Q: What does vdW-DF2 give for the point defect In_Sb (site 2 of 3) in GeSb3Se6 (#1) (1 in 9) (remark: doubtful: the cells may differ in a second way, such as a distortion that only some of them made, so their differences needn't come from the stated change)?
A: The density of states within about 0.4 eV of the Fermi level is 0.332 states/eV per atom.

Q: What does RPA+ on r2SCAN's orbitals give for Na migration by the interstitial mechanism in YF3 (orthorhombic, charge +1) (remark: this method missed its lab check)?
A: The migration barrier (along [0 1 0]) is 1.26 eV.

Q: What does r2SCAN+rVV10 give for C15H11NO (#2)?
A: The electron effective mass is 5.00 m_e.

Task: estimate the HSE06 result for the point defect Cd_i in CdCa9O10 (#12) (remark: further charges may be stable).
Answer: transition level above valence band (+2/+1) 4.32 eV, transition level below conduction band (+2/+1) 0.77 eV, transition level above valence band (+1/0) 4.38 eV and transition level below conduction band (+1/0) 0.71 eV

Q: What does r²SCAN give for CuCe2LiO2Te2 (#115)?
A: The mean Bader basin volume (Li) is 3.5 Å³, the mean Bader basin volume (Ce) is 19.5 Å³, the mean Bader basin volume (Cu) is 17.0 Å³, the mean Bader basin volume (O) is 13.4 Å³ and the mean Bader basin volume (Te) is 38.6 Å³.

Q: What does r²SCAN give for the (021) surface of BeGeSbP (Cc) (remark: may be polar)?
A: The surface energy is 0.84 J/m2.

Q: What does HSE06 give for the point defect H_i in AlCu2BSe4 (#82)?
A: The transition level above valence band (+1/-1) is 0.63 eV and the transition level below conduction band (+1/-1) is 2.00 eV.

Task: estimate the r²SCAN result for GdLi4SbO6 (#5).
Answer: electron mass (at 10° from [10−1]) 0.67 m_e and electron mass (across that direction) 0.46 m_e

Q: What does r²SCAN give for BaFeIrP2 (I-4m2)?
A: The electrons per atom (filled shells, Ba 5p) is 6.0, the band centre from the Fermi level (filled shells, Ba 5p) is -14.17 eV, the electrons per atom (filled shells, Fe 3d) is 6.9, the band centre from the Fermi level (filled shells, Fe 3d) is -2.64 eV, the electrons per atom (filled shells, Ir 5d) is 8.1 and the band centre from the Fermi level (filled shells, Ir 5d) is -4.03 eV.

Task: estimate the r2SCAN shifted to the HSE06 gap result for Ag2SrF6 (#11).
Answer: onset of direct absorption at 1 per μm 2.97 eV, calculated onset above band gap 0.09 eV, onset of direct absorption at 10 per μm 2.97 eV, direct absorption at 589 nm 0.00 per μm and efficiency of an ideal solar cell 0.5 μm thick by direct absorption 4.8 %

Q: What does r2SCAN+rVV10 give for VNb3Te6 (#182)?
A: The states at the Fermi level is 0.13 per eV per atom.

Q: What does r2SCAN + SOC give for electrons in V2MoO8 (Cmm2) (remark: The undoped crystal's own electrons and holes change the coefficient by 10 μV/K or more up to 10¹⁸ per cm³ at 900 K, and the second set's often at heavier doping and lower temperature too. Those values hang on the gap, and on giving electrons and holes the same relaxation time. r2SCAN usually makes a gap too narrow. HSE06 gives these bands a gap of 2.12 eV)?
A: The highest power factor over relaxation time (300 K) is 8.3 ×10¹⁰ W/(m K² s), the highest power factor over relaxation time (600 K) is 21 ×10¹⁰ W/(m K² s) and the highest power factor over relaxation time (900 K) is 29 ×10¹⁰ W/(m K² s).

Q: What does r2SCAN+rVV10 with HSE06 band edges give for the ZnAl2O4(110)/Ga2AsP(100) [zincblende (110)] interface?
A: The valence offset (film less substrate) is -3.28 eV and the conduction offset (film less substrate) is 1.00 eV.

Q: What does r2SCAN+rVV10 with HSE06 band edges give for the CaF2(110)/monoclinic Al2O3(100) interface?
A: The valence offset (film less substrate) is -2.63 eV and the conduction offset (film less substrate) is 0.223 eV.

Task: estimate the r2SCAN+U result for AuCrS2O8 (#12).
Answer: largest spin moment within a sphere 2.43 μB

Q: What does r²SCAN give for In2PtCa8 (#12)?
A: The field gradient Vzz (In) is -8.72 ×10²¹ V/m², the field gradient's asymmetry (In) is 0.41, the quadrupole coupling size (In) is 163 MHz and the highest NQR line (In) is 26.7 MHz.

Task: estimate the r2SCAN+U result for Mn3Cr2Si3O12 (Ia-3d).
Answer: other spins edge below the valence band top 1.69 eV and other spins edge above the conduction band bottom 0.18 eV

Q: What does r2SCAN with HSE06 band edges give for the Ho/AlGaSb2(001) interface (remark: this method failed a lab check: a barrier's change between two contacts on one III–V crystal; this method failed a lab check: a barrier's change between two nitrides or other such compounds on Si or Ge; 4f levels left out)?
A: The electron barrier is 0.11 eV and the hole barrier is 0.74 eV.

Q: What does r²SCAN give for Mg3GeN (#221)?
A: The plasma frequency is 4.20 eV, the rms Fermi velocity is 4.05 ×10⁵ m/s, the resistivity times mean free path is 13.3 ×10⁻¹⁶ Ω m² and the spin polarisation of current is -12 %.

Q: What does GGA-PBEsol give for PtCo3Ni3Mn (#99)?
A: The magnetic moment is 1.30 μB/atom.

Task: estimate the r²SCAN result for Ga6Mn2P (#113).
Answer: density 5.96 g/cm³, cohesive energy 3.12 eV/atom and states at Fermi level 0.356 per eV per atom

Task: estimate the r2SCAN+rVV10 result for CrGd8Te13Cl (#36).
Answer: electrons per atom (filled shells, Gd 5d) 1.9, electrons per atom (filled shells, Gd 4f) 7.1, band centre from the Fermi level (filled shells, Gd 4f) -5.84 eV, electrons per atom (filled shells, Cr 3d) 4.8, band centre from the Fermi level (filled shells, Cr 3d) -2.19 eV and electrons per atom (filled shells, Te 5s) 1.7

Task: estimate the r2SCAN+rVV10 result for ScPm2Rb3Te6 (#12).
Answer: electron mass (at 2° from the normal to the ab plane) 0.88 m_e and electron mass (across that direction) 0.50 m_e

Task: estimate the r²SCAN result for AuCoLa2 (#38).
Answer: resistivity times mean free path along worst axis 18.6 ×10⁻¹⁶ Ω m²

Task: estimate the r²SCAN result for HfMgN2 (#141).
Answer: cohesive energy with spin-orbit coupling 6.01 eV/atom

Task: estimate the PET-OMAD-S (machine-learned potential) result for Sn3As4 (#215).
Answer: formation energy -0.02 eV/atom

Q: What does r2SCAN+U+rVV10 give for C3H7MnNO6 (#33)?
A: The formation energy is -1.00 eV/atom.

Task: estimate the r²SCAN result for Y3Ir2AuIn3 (P-62m).
Answer: interband ε2 (3 eV) 14 and interband ε2 (5 eV) 6.8

Q: What does r2SCAN+rVV10 give for ZrTeS4 (#10)?
A: The exfoliation energy is 17.1 meV/Å², the exfoliation energy is 70 meV/atom and the layer ionisation energy is 6.21 eV.

Q: What does r²SCAN give for Pd4La2AsP3 (#115)?
A: The states at the Fermi level is 0.29 per eV per atom.

Task: estimate the HSE06+BSE result for Zr2LaNaO6 (#146) (remark: doubtful).
Answer: binding energy of the lowest direct exciton 0.816 eV, energy of the lowest bright exciton 4.888 eV and refractive index at 589 nm with excitons 2.114

Q: What does r²SCAN give for BaGe6N8 (#44) (remark: signs depend on the cell's orientation)?
A: The ions' part of the Pockels coefficient (r23) is -1.13 pm/V, the ions' part of the Pockels coefficient (r13) is -1.10 pm/V, the ions' part of the Pockels coefficient (r33) is -0.30 pm/V, the ions' part of the Pockels coefficient (r42) is -0.42 pm/V and the ions' part of the Pockels coefficient (r51) is 0.14 pm/V.